First-principles data

Compound & Space group & Functional & Result \\
\hline
GaSiP & R3m & DFT-PBEsol & unit cell volume (hexagonal axes) 360.9 Å³; number of formula units Z 6 \\
ICl & P21/c & rev-vdW-DF2 & unit cell volume 534.9 Å³; number of atoms in the cell 16; volume per atom 33.43 Å³ \\
Cs3KAg2SbAs & Pm & MACE-MPA-0 (machine-learned potential) & unit cell volume (8 atoms) 312.0 Å³ \\
Ga4NPAs2 & I-42m & r2SCAN0 & unit cell volume (Z = 2) 295.1 Å³ \\